Q: What does optPBE-vdW give for BaPtSi3 (space group I4mm)?
A: The unit cell volume is 202.5 Å³ and the number of atoms in the cell is 10.

Task: estimate the DFT-r2SCAN result for Ba2Bi2O5 (space group C2/m).
Answer: unit cell volume (Z = 2) 376.6 Å³

Q: What does DFT-HSE06 give for Ca2CoO3 (space group #164)?
A: The cell volume V is 73.19 Å³ and the number of atoms in the cell is 6.

Q: What does DFT-r2SCAN give for U2BC2 (space group #63)?
A: The unit cell volume (20 atoms) is 275.0 Å³ and the volume per atom is 13.75 Å³.

Q: What does DFT-r2SCAN give for FeNi3 (space group I4/mmm)?
A: The volume of the conventional unit cell is 86.72 Å³ and the number of formula units Z is 2.

Q: What does DFT-r2SCAN give for YScF6 (space group #166)?
A: The unit-cell volume (hexagonal axes, Z = 3) is 288.0 Å³ and the volume per atom is 12.00 Å³.

Task: estimate the MACE-MPA-0 (machine-learned potential) result for W6Mo (space group #148).
Answer: volume of the conventional unit cell (hexagonal axes, 21 atoms) 335.3 Å³ and volume per atom 15.97 Å³

Task: estimate the DFT-r2SCAN result for Zr2Ga (space group I4/mcm).
Answer: volume of the unit cell (12 atoms) 243.8 Å³ and volume per atom 20.32 Å³